PBEsol run on Co₈Fe in I4/mmm, #139, under uniaxial strain of +2% in the [110] direction finished: magnetic moment = 1.71 μB/atom
LDA run on Sn₂HfO₆ in P3̄1m, #162, uniaxially strained by +2.4% along [0001], zero transverse strain finished: lowest optical phonon at the zone centre (negative if imaginary) = 88.13 cm⁻¹
r2SCAN run on Ti3Se4 in C2/m, (110) surface, ending in Se over Ti and Se finished: surface energy = 0.74 J/m2
r2SCAN run on Co₄YSi₂ in P4₂/mnm, #136, (201) surface plane finished: surface energy = 1.94 J/m2
r2SCAN run on Sn₃PdLa in I4mm, #107 finished: nearest neighbours (Pd–Sn) = 2.58 Å, nearest neighbours (La–Sn) = 3.54 Å
rigid-ion Morse (force field) run on SnTiO₄ in I4̄m2, #119, +3% (001) biaxial strain finished: volume = 12.7 Å³/atom
r2SCAN run on Be₂Zr in P6/mmm, #191, manganese dissolved at low concentration (remark: it replaces Be; Another defect let the crystal relax to a form that is 5 meV per atom lower, so the crystal may be unstable, though in a metal so small a gain may come from the sampling of k-points; with a chemical potential of -0.31 eV for the replaced atom) finished: heat of solution from its element = 0.52 eV
PBEsol run on Ni₃Pt in R3̄m, #166, strained +3% in shear between [11̄00] and [0001] finished: lowest optical phonon at the zone centre (negative if imaginary) = 70.97 cm⁻¹
PBEsol run on InCu₂Sr₂ in Immm, #71 finished: longitudinal speed of sound in a polycrystal = 3.556 km/s, transverse speed of sound in a polycrystal = 1.926 km/s, elastic Debye temperature = 220.2 K
r2SCAN+U run on Ba2MnTiO6 in R-3m, at 300 K finished: frequency below which heat is carried (50%) = 63 cm-1, frequency below which heat is carried (90%) = 255 cm-1
r2SCAN run on Sc₅S₂ in C2/c, #15 finished: absorption of a small sphere in water (400 to 700 nm) = 24 μm²/μm³, absorption of a small sphere in water (700 to 1350 nm) = 8.0 μm²/μm³
r2SCAN run on PtNa₃H₄ in Cmcm, #63 finished: interband ε2 (3 eV) = 1.4, interband ε2 (5 eV) = 1.8
r2SCAN run on MnV₈ in I4/mmm, #139, (310) surface plane, outermost layer half a plane of V₂Mn, subsurface 3 V finished: outer atoms move out from slab middle (Mn) = 0.15 Å
r2SCAN run on antipolar orthorhombic ZrO₂, at a temperature of 600 K finished: median free path (heat carriers) = 17 nm, median speed (heat carriers) = 3.8 km/s, median lifetime (heat carriers) = 4.2 ps
the Bethe-Salpeter equation (on r2SCAN's bands) run on ordered Hf₀.₅Ti₀.₅O₂ in I4̄m2, #119, gap: G0W0 finished: binding energy of the lowest singlet exciton by the Bethe-Salpeter equation = 0.521 eV, separation of the first bright exciton from the lowest singlet = 0.000 meV, separation of the lowest singlet from the first that isn't dark = 0.000 meV, total oscillator strength of the first bright exciton = 3.21 per nm³, best-polarised oscillator strength of the first bright exciton = 4.8 per nm³, height of the lowest singlet exciton above the lowest triplet = 38.2 meV
HSE06 run on ZnCdSeTe in R3m, #160 finished: calculated smallest direct gap = 0.811 eV
r2SCAN run on In₅Rh₂Y₄ in P2/m, #10 finished: plasma frequency = 3.82 eV, rms Fermi velocity = 5.03 ×10⁵ m/s, resistivity times mean free path = 18.5 ×10⁻¹⁶ Ω m², lowest plasma frequency = 3.04 eV, highest plasma frequency = 4.67 eV, resistivity times mean free path along best axis = 13.8 ×10⁻¹⁶ Ω m²
r2SCAN with HSE06 band edges run on InCuSrS₃ in P2₁/m, #11, vanadium on the copper site finished: transition level above valence band (-1/-2) = 1.63 eV, transition level below conduction band (-1/-2) = 0.04 eV
r2SCAN run on CuNbHf in P4/nmm, #129 finished: mean Bader basin volume (Hf) = 16.0 Å³, mean Bader basin volume (Nb) = 19.2 Å³, mean Bader basin volume (Cu) = 16.2 Å³
r2SCAN run on Si2N2O in Cmc21, O vacancy finished: metastable transition level above valence band (+2/+1) = 0.87 eV, metastable transition level above valence band (+1/0) = 0.43 eV
r2SCAN+U run on tetragonal LiMnO2 in I41/amd finished: largest altermagnetic splitting = 0.31 eV, mean altermagnetic splitting = 0.076 eV
r2SCAN + SOC run on FeBaB in P4/nmm, #129 finished: orbital moments (spins along a, Fe) = 0.037 μB
LDA run on MgRh2CoC in P4/mmm (remark: doubtful) finished: volume = 11.9 Å³/atom
HSE06 run on BiAgF₄ in I4₁/amd, #141 finished: calculated least direct gap = 4.87 eV, calculated band gap with spin-orbit coupling = 4.14 eV, calculated least direct gap with spin-orbit coupling = 4.21 eV